First-principles data

r²SCAN+U+rVV10 gives K3AgCu2Br8 in No. 164 a DOS at EF of 0.30 per eV per atom.

DFT (r2SCAN) gives ScIn2Sn in No. 123 a DOS at EF of 0.45 per eV per atom.

r²SCAN+rVV10 predicts that Eu3O(OH)4 in No. 164 has a DOS at EF of 0.20 per eV per atom.

DFT (r2SCAN) predicts that HfTi2C2 in R-3m has a DOS at EF of 0.55 per eV per atom.

DFT (r2SCAN) predicts that Nb6BiSb in Pm-3 has a DOS at EF of 0.32 per eV per atom.

DFT (r2SCAN) predicts that Zr4CuSi4 in No. 12 has a DOS at EF of 0.36 per eV per atom.

DFT (r2SCAN) gives Sc5Mg2Co2Pd in No. 127 a DOS at EF of 0.68 per eV per atom.

DFT (r2SCAN) predicts that ZrRhAu in No. 107 has a DOS at EF of 0.69 per eV per atom.

DFT (r2SCAN) predicts that A15 V3Ir in Pm-3n has a DOS at EF of 0.45 per eV per atom.

DFT (r2SCAN) predicts that ordered Ba0.5Ca0.5Sn2 in No. 216 has a DOS at EF of 0.17 per eV per atom.

DFT (r2SCAN) predicts that Mg15Ag in No. 187 has a DOS at EF of 0.35 per eV per atom.

DFT (r2SCAN) gives La4Pt2Ga5 in No. 10 a DOS at EF of 0.67 per eV per atom.

DFT (r2SCAN) predicts that CaPt2Zn3 in Cmcm has a DOS at EF of 0.30 per eV per atom.

DFT (r2SCAN) predicts that SrLa4Ag5 in No. 123 has a DOS at EF of 0.73 per eV per atom.

DFT (r2SCAN) predicts that Ta4MoFe3 in No. 47 has a DOS at EF of 0.66 per eV per atom.

DFT (r2SCAN) gives Hf3PtAu2Zn3 in No. 189 a DOS at EF of 0.57 per eV per atom.

DFT (r2SCAN) predicts that Pd8GeP2 in No. 12 has a DOS at EF of 0.37 per eV per atom.

DFT (r2SCAN) gives NbNiPd in No. 63 a DOS at EF of 0.55 per eV per atom.

DFT (r2SCAN) predicts that Mg2Pt2Ge in C2/c has a DOS at EF of 0.36 per eV per atom.

DFT (r2SCAN) gives Ca2Pt4Ga3Bi in No. 115 a DOS at EF of 0.37 per eV per atom.

DFT (r2SCAN) gives Ir3B2 in No. 43 a DOS at EF of 0.57 per eV per atom.

DFT (r2SCAN) predicts that Zr3Ni2RhAl3 in P-62m has a DOS at EF of 0.57 per eV per atom.

DFT (r2SCAN) predicts that Y6Fe2Zn in Immm has a DOS at EF of 0.84 per eV per atom.

DFT (r2SCAN) predicts that Ho2NiSn6 in No. 65 has a DOS at EF of 0.31 per eV per atom.

DFT (r2SCAN) gives BaAuZn2Ga in No. 107 a DOS at EF of 0.52 per eV per atom.

DFT (r2SCAN) predicts that ScZr2Ni2 in No. 12 has a DOS at EF of 0.70 per eV per atom.

DFT (r2SCAN) predicts that La2Pd12P7 in P-3 has a DOS at EF of 0.46 per eV per atom.

DFT (r2SCAN) predicts that HfRhCuIn in No. 216 has a DOS at EF of 0.55 per eV per atom.

DFT (r2SCAN) predicts that La2Pd3CuP4 in No. 115 has a DOS at EF of 0.27 per eV per atom.

DFT (r2SCAN) predicts that TiTaAlC in P-6m2 has a DOS at EF of 0.33 per eV per atom.

DFT (r2SCAN) gives TiNiRhPd in No. 47 a DOS at EF of 0.48 per eV per atom.

DFT (r2SCAN) predicts that Zr2ZnAs in No. 11 has a DOS at EF of 0.44 per eV per atom.